DFT results

Task: estimate the r2SCAN meta-GGA result for cubic Sr$_{6}$GeO$_{8}$ [Fm$\bar{3}$m, cubic] (300 K).
Answer: 50% thermal conductivity accumulation frequency at 100 nm grain size 71 cm^-1 and 90% thermal conductivity accumulation frequency at 100 nm grain size 213 cm^-1

Task: estimate the r2SCAN meta-GGA result for cubic trizirconium tetranitride (600 K).
Answer: 50% thermal conductivity accumulation frequency at 100 nm grain size 127 cm^-1 and 90% thermal conductivity accumulation frequency at 100 nm grain size 383 cm^-1

Task: estimate the r2SCAN meta-GGA result for monoclinic MoErO$_{4}$Cl [C2/m, monoclinic] (300 K).
Answer: 50% thermal conductivity accumulation frequency at 100 nm grain size 54 cm^-1 and 90% thermal conductivity accumulation frequency at 100 nm grain size 247 cm^-1

Q: What does r2SCAN meta-GGA give for hexagonal AgYO$_{2}$ [P6$_{3}$/mmc, hexagonal] (300 K)?
A: The 50% thermal conductivity accumulation frequency at 100 nm grain size is 96 cm^-1 and the 90% thermal conductivity accumulation frequency at 100 nm grain size is 226 cm^-1.

Q: What does r2SCAN meta-GGA give for Ba2PtZrO6 [Fm-3m] (at 300 K)?
A: The 50% thermal conductivity accumulation frequency at 100 nm grain size is 91 cm^-1 and the 90% thermal conductivity accumulation frequency at 100 nm grain size is 277 cm^-1.

Task: estimate the r2SCAN+U result for EuFeTeO6 [P-31c] (at 300 K).
Answer: 50% thermal conductivity accumulation frequency at 100 nm grain size 76 cm^-1 and 90% thermal conductivity accumulation frequency at 100 nm grain size 291 cm^-1

Q: What does r2SCAN meta-GGA give for monoclinic bismuth orthoborate (BiBO$_{3}$) [P2$_{1}$/c, monoclinic] (300 K)?
A: The 50% thermal conductivity accumulation frequency at 100 nm grain size is 54 cm^-1 and the 90% thermal conductivity accumulation frequency at 100 nm grain size is 300 cm^-1.

Q: What does r2SCAN+U give for Bi2NiPtO6 [R3] (at 600 K)?
A: The 50% thermal conductivity accumulation frequency at 100 nm grain size is 47 cm^-1 and the 90% thermal conductivity accumulation frequency at 100 nm grain size is 127 cm^-1.

Q: What does r2SCAN meta-GGA give for triclinic Ba$_{2}$P$_{2}$TeO$_{9}$ [P$\bar{1}$, triclinic] (600 K)?
A: The 50% thermal conductivity accumulation frequency at 100 nm grain size is 39 cm^-1 and the 90% thermal conductivity accumulation frequency at 100 nm grain size is 234 cm^-1.

Task: estimate the r2SCAN+rVV10 result for orthorhombic Zn$_{3}$HgTe$_{4}$ [Pmn2$_{1}$, orthorhombic] (300 K).
Answer: 50% thermal conductivity accumulation frequency at 100 nm grain size 47 cm^-1 and 90% thermal conductivity accumulation frequency at 100 nm grain size 91 cm^-1

Q: What does r2SCAN+U give for AgNi(SO4)2 [P-1] (at 300 K)?
A: The 90% thermal conductivity accumulation frequency at 100 nm grain size is 195 cm^-1.

Q: What does r2SCAN meta-GGA give for monoclinic InLiSi$_{2}$O$_{6}$ [C2/c, monoclinic] (600 K)?
A: The 50% thermal conductivity accumulation frequency at 100 nm grain size is 86 cm^-1 and the 90% thermal conductivity accumulation frequency at 100 nm grain size is 520 cm^-1.

Task: estimate the r2SCAN+rVV10 result for orthorhombic aluminum oxide chloride (AlOCl) [Pmmn, orthorhombic] (600 K).
Answer: 50% thermal conductivity accumulation frequency at 100 nm grain size 120 cm^-1 and 90% thermal conductivity accumulation frequency at 100 nm grain size 422 cm^-1

Q: What does r2SCAN meta-GGA give for CaSO3 [P21/c] (at 600 K)?
A: The 50% thermal conductivity accumulation frequency at 100 nm grain size is 77 cm^-1 and the 90% thermal conductivity accumulation frequency at 100 nm grain size is 218 cm^-1.

Q: What does r2SCAN meta-GGA give for Sr5Si2N6 [C2/c] (at 300 K)?
A: The 50% thermal conductivity accumulation frequency at 100 nm grain size is 85 cm^-1 and the 90% thermal conductivity accumulation frequency at 100 nm grain size is 380 cm^-1.

Q: What does r2SCAN+rVV10 give for orthorhombic InLiK$_{2}$As$_{2}$ [Cmce, orthorhombic] (300 K)?
A: The 50% thermal conductivity accumulation frequency at 100 nm grain size is 46 cm^-1 and the 90% thermal conductivity accumulation frequency at 100 nm grain size is 97 cm^-1.

Q: What does r2SCAN+rVV10 give for tetragonal magnesium thioindate (MgIn$_{2}$S$_{4}$) [I$\bar{4}$2m, tetragonal] (600 K)?
A: The 50% thermal conductivity accumulation frequency at 100 nm grain size is 51 cm^-1 and the 90% thermal conductivity accumulation frequency at 100 nm grain size is 84 cm^-1.

Q: What does r2SCAN meta-GGA give for orthorhombic Ga$_{2}$MnBa$_{4}$S$_{6}$F$_{4}$ [Cmce, orthorhombic] (300 K)?
A: The 50% thermal conductivity accumulation frequency at 100 nm grain size is 42 cm^-1 and the 90% thermal conductivity accumulation frequency at 100 nm grain size is 134 cm^-1.

Task: estimate the r2SCAN meta-GGA result for CuZnW2O8 [P1] (at 600 K).
Answer: 50% thermal conductivity accumulation frequency at 100 nm grain size 66 cm^-1 and 90% thermal conductivity accumulation frequency at 100 nm grain size 385 cm^-1

Q: What does r2SCAN meta-GGA give for trigonal Mg$_{2}$SrP$_{2}$ [P$\bar{3}$m1, trigonal] (300 K)?
A: The 50% thermal conductivity accumulation frequency at 100 nm grain size is 94 cm^-1 and the 90% thermal conductivity accumulation frequency at 100 nm grain size is 209 cm^-1.

Q: What does r2SCAN meta-GGA give for orthorhombic PbRaSi$_{2}$O$_{6}$ [Cmcm, orthorhombic] (300 K)?
A: The 90% thermal conductivity accumulation frequency at 100 nm grain size is 599 cm^-1.

Task: estimate the r2SCAN+U result for rhombohedral Ni$_{5}$Mg$_{3}$O$_{8}$ [R$\bar{3}$m, rhombohedral] (600 K).
Answer: 50% thermal conductivity accumulation frequency at 100 nm grain size 122 cm^-1 and 90% thermal conductivity accumulation frequency at 100 nm grain size 320 cm^-1

Q: What does r2SCAN meta-GGA give for monoclinic SrCuSe$_{2}$O$_{6}$ [C2/c, monoclinic] (600 K)?
A: The 50% thermal conductivity accumulation frequency at 100 nm grain size is 57 cm^-1 and the 90% thermal conductivity accumulation frequency at 100 nm grain size is 231 cm^-1.

Q: What does r2SCAN+U give for tetragonal SnCrAsO$_{6}$ [P4$_{2}$nm, tetragonal] (300 K)?
A: The 50% thermal conductivity accumulation frequency at 100 nm grain size is 128 cm^-1 and the 90% thermal conductivity accumulation frequency at 100 nm grain size is 281 cm^-1.